Formula, Symmetry, System, Functional, Result
BaPtAg2, "R3m, no. 160", -, r2SCAN, volume-specific absorption cross-section σ_abs/V of a small sphere in H₂O (400–700 nm) 21 μm²/μm³; volume-specific absorption cross-section σ_abs/V of a small sphere in H₂O (700–1350 nm) 8.0 μm²/μm³
C19H14NP, "P-1, no. 2", -, r2SCAN+rVV10, Pugh's ratio B/G 2.67; compressional wave velocity 3.51 km s⁻¹; S-wave velocity V_S 1.75 km s⁻¹; Debye velocity 1.97 km s⁻¹; θ_D 271 K; minimal lattice thermal conductivity (k_min) 0.83 W/(m K)
Ti5In3, "Cmmm, no. 65", -, PBEsol, θ_D^el 334.8 K
Ba2YSe3, P-3m1, -, r2SCAN+rVV10, closest Y–Se contact distance 2.95 angstrom; closest Ba–Se contact distance 3.21 angstrom
Au2GeMoO6, "C2221, no. 20", -, r2SCAN, V/N 13 Å^3/atom
Ba6SbTe2I3, "C2/m, no. 12", -, r2SCAN+rVV10, formation enthalpy -1.8 eV/atom
Y3IrO, "Cmcm, no. 63", -, r2SCAN, L* value 71; a* -2; CIELAB yellow-blue coordinate b* 8; C* (CIELAB color) 8
Hf4RhGa, I422, -, r2SCAN, width of the hyperbolic frequency range 0.00 eV; average imaginary part of the interband relative permittivity (800–2500 nm) 63
Ag5Al4, P-1, -, r2SCAN, mean density of states in a window of roughly ±0.2 eV centred on E_F 0.199 states/eV per atom
La2Te4O11, C2/c, electrons, HSE06 + SOC, thermopower S with 1e+18 carriers/cm³ at 900 K -751 uV/K; thermopower S with 1e+19 carriers/cm³ at 900 K -553 uV/K; thermopower S with 1e+20 carriers/cm³ at 900 K -355 uV/K; thermopower S with 1e+21 carriers/cm³ at 900 K -162 uV/K
U4Re7Si6, "Im-3m, no. 229", -, r2SCAN, compression modulus 214 GPa
rutile IrO2, -, +1.5% uniaxial strain parallel to [001], optB88-vdW, mean density of states in a window of roughly ±0.2 eV centred on E_F 0.518 states/eV per atom; total energy per atom referenced to zero strain 3.628 meV atom⁻¹; σ_uniaxial (tensile > 0) 7.296 GPa